First-principles data

Within r²SCAN, Au7In2SnBi2 (space group #12) is found to have a Bi 6p contribution to N(E_F) in states per eV per Bi atom of 0.51. Pt12Cu3Al (space group #123) was studied in r²SCAN, where its Pt 5d contribution to N(E_F) in states per eV per Pt atom equals 0.82, its Cu 3d contribution to N(E_F) in states per eV per Cu atom equals 0.29 and its Al 3p contribution to N(E_F) in states per eV per Al atom equals 0.13.